{"formula": "MgZn5As4", "sg": "I4_1cd", "xc": "r²SCAN+rVV10", "shear modulus [GPa]": 31, "Young's modulus [GPa]": 79}
{"formula": "Th3Ga2S2", "sg": "Immm", "xc": "r²SCAN", "shear modulus [GPa]": 33, "Young's modulus [GPa]": 87}
{"formula": "SrGd2ThAs4", "sg": "P2/c", "xc": "r²SCAN", "shear modulus [GPa]": 48, "Young's modulus [GPa]": 118}
{"formula": "Ba5AgAu2", "sg": "I4/mcm", "xc": "r²SCAN", "shear modulus [GPa]": 5.9, "Young's modulus [GPa]": 16.1, "Poisson ratio": 0.37, "density [g/cm³]": 6.21, "hydrostatic bulk modulus [GPa]": 20.3, "universal anisotropy index": 0.34}
{"formula": "NiAgBi2", "sg": "P-3m1", "xc": "r²SCAN", "shear modulus [GPa]": 27, "Young's modulus [GPa]": 73}
{"formula": "Fe3O2F5", "sg": "Cc", "xc": "r²SCAN+U", "shear modulus [GPa]": 51, "Young's modulus [GPa]": 130}
{"formula": "K2VO(SeO4)2", "sg": "Cc", "xc": "r²SCAN", "shear modulus [GPa]": 13, "Young's modulus [GPa]": 34}
{"formula": "C18H14F4I2N2S2", "sg": "P-1", "xc": "r²SCAN+rVV10", "shear modulus [GPa]": 4.9, "Young's modulus [GPa]": 12.5, "Poisson ratio": 0.28, "density [g/cm³]": 2.08, "hydrostatic bulk modulus [GPa]": 9.2, "universal anisotropy index": 3.1}
{"formula": "UHf3C4", "sg": "R-3m", "xc": "r²SCAN", "shear modulus [GPa]": 152, "Young's modulus [GPa]": 373}
{"formula": "CuTi2Se4", "sg": "C2/m", "xc": "r²SCAN", "shear modulus [GPa]": 34.3, "Young's modulus [GPa]": 87.9, "Poisson ratio": 0.28, "density [g/cm³]": 5.75, "hydrostatic bulk modulus [GPa]": 66.1, "universal anisotropy index": 0.71}
{"formula": "Zr2GaSi", "sg": "Amm2", "xc": "r²SCAN", "shear modulus [GPa]": 88.0, "Young's modulus [GPa]": 217, "Poisson ratio": 0.23, "density [g/cm³]": 6.31, "hydrostatic bulk modulus [GPa]": 134, "universal anisotropy index": 0.63}
{"formula": "Na2Ir(OH)6", "sg": "P-1", "xc": "r²SCAN+rVV10", "shear modulus [GPa]": 21.1, "Young's modulus [GPa]": 53.2, "Poisson ratio": 0.26, "density [g/cm³]": 4.25, "hydrostatic bulk modulus [GPa]": 36.8, "universal anisotropy index": 0.56}